We ran r²SCAN on LaGaOS2 [Pbcm] and found that its Ga 4p orbital occupancy per atom is 1.1, its VBM-referenced center of mass of the occupied Ga 4p partial DOS is -4.89 eV, its O 2p orbital occupancy per atom is 4.9, its VBM-referenced center of mass of the occupied O 2p partial DOS is -4.14 eV, its S 3p orbital occupancy per atom is 4.6 and its VBM-referenced center of mass of the occupied S 3p partial DOS is -2.21 eV.
We ran r²SCAN on CrGa [R-3m] and found that its Cr 3d orbital occupancy per atom is 5.0, its band center ε_3d − E$_F$ of occupied Cr states is -2.26 eV, its Ga 4s orbital occupancy per atom is 1.1, its band center ε_4s − E$_F$ of occupied Ga states is -6.68 eV, its Ga 4p orbital occupancy per atom is 2.2 and its band center ε_4p − E$_F$ of occupied Ga states is -3.62 eV.
When La$_2$Pd$_3$Zn [Fmmm, No. 69] is calculated with r²SCAN, the La 5d orbital occupancy per atom is 2.1, the band center ε_5d − E$_F$ of occupied La states is -2.43 eV, the La 4f orbital occupancy per atom is 0.2, the band center ε_4f − E$_F$ of occupied La states is -2.18 eV, the Pd 4d orbital occupancy per atom is 9.4 and the band center ε_4d − E$_F$ of occupied Pd states is -3.06 eV.
We ran r²SCAN+rVV10 on BaSrMgSbP [Cmc2$_1$, No. 36] and found that its P 3p orbital occupancy per atom is 5.0 and its VBM-referenced center of mass of the occupied P 3p partial DOS is -1.69 eV.
We ran r²SCAN+rVV10 on (C4N4S4Cl2)(PF6) [C2/c] and found that its C 2p orbital occupancy per atom is 2.1, its VBM-referenced center of mass of the occupied C 2p partial DOS is -6.37 eV, its P 3p orbital occupancy per atom is 0.8, its VBM-referenced center of mass of the occupied P 3p partial DOS is -8.46 eV, its N 2p orbital occupancy per atom is 3.2 and its VBM-referenced center of mass of the occupied N 2p partial DOS is -4.69 eV.
When Sc$_4$GeC$_2$Sb [P$\bar{6}$m2, No. 187] is calculated with r²SCAN, the Sc 3d orbital occupancy per atom is 1.7, the Ge 4s orbital occupancy per atom is 1.6, the band center ε_4s − E$_F$ of occupied Ge states is -8.08 eV, the Ge 4p orbital occupancy per atom is 3.0, the band center ε_4p − E$_F$ of occupied Ge states is -2.07 eV and the C 2p orbital occupancy per atom is 3.5.
When TaFeCoZn [F$\bar{4}$3m, No. 216] is calculated with r²SCAN, the Zn 3d orbital occupancy per atom is 9.9 and the band center ε_3d − E$_F$ of occupied Zn states is -7.10 eV.
We ran r²SCAN on K3(B12H12)Cl [R-3m] and found that its K 3p orbital occupancy per atom is 6.0, its VBM-referenced center of mass of the occupied K 3p partial DOS is -11.90 eV, its B 2p orbital occupancy per atom is 2.5, its H 1s orbital occupancy per atom is 1.0, its VBM-referenced center of mass of the occupied H 1s partial DOS is -2.92 eV and its Cl 3p orbital occupancy per atom is 5.8.
We ran r²SCAN on Sr$_4$AuZn [P4/mmm, No. 123] and found that its Au 5d orbital occupancy per atom is 9.9, its band center ε_5d − E$_F$ of occupied Au states is -4.53 eV, its Zn 3d orbital occupancy per atom is 10 and its band center ε_3d − E$_F$ of occupied Zn states is -7.10 eV.
When HfRh$_8$Sb$_2$ [Immm, No. 71] is calculated with r²SCAN, the Hf 5d orbital occupancy per atom is 2.8, the band center ε_5d − E$_F$ of occupied Hf states is -2.92 eV, the Rh 4d orbital occupancy per atom is 8.3, the band center ε_4d − E$_F$ of occupied Rh states is -2.56 eV, the Sb 5s orbital occupancy per atom is 1.5 and the band center ε_5s − E$_F$ of occupied Sb states is -10.64 eV.
We ran r²SCAN on Y$_3$O$_3$S [R$\bar{3}$, No. 148] and found that its Y 4d orbital occupancy per atom is 1.3, its VBM-referenced center of mass of the occupied Y 4d partial DOS is -4.85 eV, its O 2p orbital occupancy per atom is 4.9, its VBM-referenced center of mass of the occupied O 2p partial DOS is -5.12 eV, its S 3p orbital occupancy per atom is 4.8 and its VBM-referenced center of mass of the occupied S 3p partial DOS is -4.07 eV.
We ran r²SCAN on Zr$_8$Sn$_2$Sb [C2/m, No. 12] and found that its Sb 5s orbital occupancy per atom is 1.5, its band center ε_5s − E$_F$ of occupied Sb states is -10.45 eV, its Sb 5p orbital occupancy per atom is 3.6 and its band center ε_5p − E$_F$ of occupied Sb states is -3.96 eV.